Computed values

formula  space group  case  functional  remark  result
orthorhombic Al3As2Sb  Pmn2_1  Si on the Al site (next to 4 As), substituted fraction x = 1/12  HSE06  doubtful  substitution energy E_sub 2.26 eV
CaBi2S4  Pnma  -  r2SCAN+rVV10  -  enthalpy of formation -1.01 eV/atom
cubic Cs2ThUS6 (cesium thorium uranium sulfide)  Fm-3m  -  r2SCAN+rVV10  -  atomisation energy per atom 4.98 eV/atom; mass per unit volume 5.17 g/cm3; formation energy per atom including spin-orbit coupling -1.753 eV/atom
monoclinic Hg2In2ThI6 (mercury indium thorium iodide)  C2/m  -  r2SCAN+rVV10  -  calculated lowest direct energy gap with spin–orbit effects 2.09 eV